When DyPrNa2O4 (I-4m2) is calculated with r2SCAN shifted to the HSE06 gap, the refractive index at long wavelengths is 1.85, the electronic permittivity is 3.43, the refractive index at 589 nm is 1.88, the birefringence at long wavelengths is 0.028, the birefringence at 589 nm is 0.030 and the Abbe number is 37.
When Sb3O4F (P2/c) is calculated with r2SCAN shifted to the HSE06 gap, the refractive index at long wavelengths is 2.10, the electronic permittivity is 4.39, the refractive index at 589 nm is 2.17, the birefringence at long wavelengths is 0.150, the birefringence at 589 nm is 0.177 and the Abbe number is 20.
We ran r2SCAN shifted to the HSE06 gap on WGd2O6 (P2/c) and found that its refractive index at long wavelengths is 2.13, its electronic permittivity is 4.53, its refractive index at 589 nm is 2.18, its birefringence at long wavelengths is 0.084, its birefringence at 589 nm is 0.097 and its Abbe number is 31.
When KCsSeS (P3m1) is calculated with r2SCAN+rVV10 shifted to the HSE06 gap, the refractive index at long wavelengths is 1.85, the electronic permittivity is 3.41, the refractive index at 589 nm is 1.92, the birefringence at long wavelengths is 0.252, the birefringence at 589 nm is 0.284 and the onset of direct absorption at 1 per μm is 2.59 eV.
When HfTl2I5Cl (I4mm) is calculated with r2SCAN+rVV10 shifted to the HSE06 gap, the refractive index at long wavelengths is 2.29, the electronic permittivity is 5.25, the refractive index at 589 nm is 2.46, the birefringence at long wavelengths is 0.009, the birefringence at 589 nm is 0.000 and the onset of direct absorption at 1 per μm is 2.90 eV.
We ran r2SCAN shifted to the HSE06 gap on Li4RhGeO6 (C2) and found that its refractive index at long wavelengths is 2.31, its electronic permittivity is 5.33, its refractive index at 589 nm is 2.01, its birefringence at long wavelengths is 0.503, its birefringence at 589 nm is 0.894 and its onset of direct absorption at 1 per μm is 1.73 eV.
When PuErNa2O6 (R-3) is calculated with r2SCAN shifted to the HSE06 gap, the refractive index at long wavelengths is 2.14, the electronic permittivity is 4.57, the refractive index at 589 nm is 2.26, the birefringence at long wavelengths is 0.013, the birefringence at 589 nm is 0.019 and the Abbe number is 11.
When cubic lead(II) titanate is calculated with r2SCAN shifted to the HSE06 gap, the refractive index at long wavelengths is 2.61, the electronic permittivity is 6.81, the refractive index at 589 nm is 2.75, the onset of direct absorption at 1 per μm is 3.42 eV, the computed onset above band gap is 0.68 eV and the onset of direct absorption at 10 per μm is 3.87 eV. In the lab, PbTiO3 (P4mm) shows an electronic permittivity of 6.25. In the lab, PbTiO3 (tetragonal, P4mm) shows a refractive index of 2.75 (at 589 nm).
When Ba7HfB6O18 (R-3) is calculated with r2SCAN shifted to the HSE06 gap, the refractive index at long wavelengths is 1.74, the electronic permittivity is 3.04, the refractive index at 589 nm is 1.76, the birefringence at long wavelengths is 0.003, the birefringence at 589 nm is 0.004 and the Abbe number is 56.
When NiAsO4·H2O (C2/c) is calculated with r2SCAN+U shifted to the HSE06 gap, the refractive index at long wavelengths is 2.06, the electronic permittivity is 4.23, the refractive index at 589 nm is 2.22, the birefringence at long wavelengths is 0.330, the birefringence at 589 nm is 0.455 and the onset of direct absorption at 1 per μm is 2.69 eV.
We ran r2SCAN+rVV10 shifted to the HSE06 gap on C6H7AuN4 (P-1) and found that its refractive index at long wavelengths is 1.77, its electronic permittivity is 3.12, its refractive index at 589 nm is 1.81, its birefringence at long wavelengths is 0.350, its birefringence at 589 nm is 0.374 and its Abbe number is 28.
When MgCuYTe3 (P2_1/m) is calculated with r2SCAN+rVV10 shifted to the HSE06 gap, the refractive index at long wavelengths is 3.08, the electronic permittivity is 9.49, the refractive index at 589 nm is 3.52, the birefringence at long wavelengths is 0.274, the birefringence at 589 nm is 0.131 and the onset of direct absorption at 1 per μm is 1.13 eV.
We ran r2SCAN+rVV10 shifted to the HSE06 gap on As2O3 (P42/n) and found that its refractive index at long wavelengths is 1.88, its electronic permittivity is 3.54, its refractive index at 589 nm is 1.93, its birefringence at long wavelengths is 0.129, its birefringence at 589 nm is 0.145 and its Abbe number is 28. Experiment gives As2O3 (arsenolite, Fd-3m) a refractive index of 1.75 (cubic, isotropic). Experiment gives As2O3 (claudetite, P21/c) a size of the birefringence of 0.14 (greatest minus least index).
When Mg2PH (R-3m) is calculated with r2SCAN shifted to the HSE06 gap, the refractive index at long wavelengths is 2.19, the electronic permittivity is 4.79, the refractive index at 589 nm is 2.32, the birefringence at long wavelengths is 0.209, the birefringence at 589 nm is 0.266 and the Abbe number is 13.
When NpUBaS6 (P-31c) is calculated with r2SCAN+rVV10 shifted to the HSE06 gap, the refractive index at long wavelengths is 2.48, the electronic permittivity is 6.14, the refractive index at 589 nm is 2.87, the birefringence at long wavelengths is 0.261, the birefringence at 589 nm is 0.516 and the onset of direct absorption at 1 per μm is 2.27 eV.
We ran r2SCAN shifted to the HSE06 gap on TiInSbO6 (P-31c) and found that its refractive index at long wavelengths is 2.09, its electronic permittivity is 4.35, its refractive index at 589 nm is 2.14, its birefringence at long wavelengths is 0.123, its birefringence at 589 nm is 0.132 and its Abbe number is 25.